{"formula": "VIr₃", "sg": "Pm-3m", "xc": "PET-MAD-S 1.6 (machine-learned potential)", "unit-cell volume [Å³]": 55.46, "number of formula units Z": 1}
{"formula": "Pd3Cu", "sg": "I4/mmm", "xc": "r2SCAN meta-GGA", "unit-cell volume (8 atoms) [Å³]": 113.2}